First-principles data

crystal	symmetry	functional	result
Ba4SrAg	P21/m	r2SCAN meta-GGA	5p-projected electron count per Ba site in the occupied bands 6.0; occupied Ba 5p band centre relative to EF -14.61 eV; 4d-projected electron count per Ag site in the occupied bands 9.9; occupied Ag 4d band centre relative to EF -4.86 eV
orthorhombic LaPSe	Pnma	r2SCAN+rVV10	5d-projected electron count per La site in the occupied bands 1.9; 4f-projected electron count per La site in the occupied bands 0.2; centre of gravity of the occupied La 4f states with respect to the top of the valence band -1.65 eV; 3p-projected electron count per P site in the occupied bands 3.5; 4p-projected electron count per Se site in the occupied bands 4.6; centre of gravity of the occupied Se 4p states with respect to the top of the valence band -2.32 eV
hexagonal ZrRhIr	P6_3/mmc	r2SCAN meta-GGA	4d-projected electron count per Zr site in the occupied bands 2.9; occupied Zr 4d band centre relative to EF -3.15 eV; 4d-projected electron count per Rh site in the occupied bands 8.3; occupied Rh 4d band centre relative to EF -2.91 eV; 5d-projected electron count per Ir site in the occupied bands 8.0; occupied Ir 5d band centre relative to EF -2.93 eV
AgCu3Ni4O12	Im-3	r2SCAN+U	4d-projected electron count per Ag site in the occupied bands 9.6; occupied Ag 4d band centre relative to EF -2.07 eV; 3d-projected electron count per Cu site in the occupied bands 9.0; occupied Cu 3d band centre relative to EF -4.28 eV; 3d-projected electron count per Ni site in the occupied bands 8.0; occupied Ni 3d band centre relative to EF -3.81 eV